{"compound": "triclinic Cs4Co3F10", "space_group": "#2", "method": "r2SCAN+U", "elastic constant C24 [GPa]": 0.0, "elastic constant C25 [GPa]": -0.1, "elastic constant C26 [GPa]": 0.0, "elastic constant C34 [GPa]": -0.1, "elastic constant C35 [GPa]": -0.1, "elastic constant C36 [GPa]": 0.1}
{"compound": "Hf3CoSi3", "space_group": "C2/m", "method": "r²SCAN", "elastic constant C11 [GPa]": 324, "elastic constant C12 [GPa]": 123, "elastic constant C13 [GPa]": 81.2, "elastic constant C22 [GPa]": 257, "elastic constant C23 [GPa]": 111, "elastic constant C33 [GPa]": 310}
{"compound": "tetragonal YbPd2Si2", "space_group": "#139", "method": "r²SCAN", "elastic constant C11 [GPa]": 182, "elastic constant C12 [GPa]": 67.8, "elastic constant C13 [GPa]": 111, "elastic constant C33 [GPa]": 213, "elastic constant C44 [GPa]": 60.7, "elastic constant C66 [GPa]": 31.8}
{"compound": "orthorhombic Sm3SbO7", "space_group": "#63", "method": "r²SCAN", "elastic constant C11 [GPa]": 253, "elastic constant C12 [GPa]": 102, "elastic constant C13 [GPa]": 103, "elastic constant C22 [GPa]": 284, "elastic constant C23 [GPa]": 122, "elastic constant C33 [GPa]": 300}
{"compound": "monoclinic Sr2Co(SeO3)2Cl2", "space_group": "#14", "method": "r2SCAN+U", "elastic constant C46 [GPa]": 0.9}
{"compound": "monoclinic AgTa2Te4", "space_group": "#6", "method": "r2SCAN+rVV10", "elastic constant C11 [GPa]": 137, "elastic constant C12 [GPa]": 29.8, "elastic constant C13 [GPa]": 38.3, "elastic constant C22 [GPa]": 91.0, "elastic constant C23 [GPa]": 47.8, "elastic constant C33 [GPa]": 85.7}
{"compound": "cubic TaNb6Zn", "space_group": "#200", "method": "r²SCAN", "elastic constant C11 [GPa]": 250, "elastic constant C12 [GPa]": 136, "elastic constant C44 [GPa]": 52.8}
{"compound": "triclinic Sr(HSeO3)2", "space_group": "#2", "method": "r2SCAN+rVV10", "elastic constant C11 [GPa]": 65.5, "elastic constant C12 [GPa]": 26.3, "elastic constant C13 [GPa]": 24.0, "elastic constant C22 [GPa]": 90.8, "elastic constant C23 [GPa]": 23.2, "elastic constant C33 [GPa]": 36.3}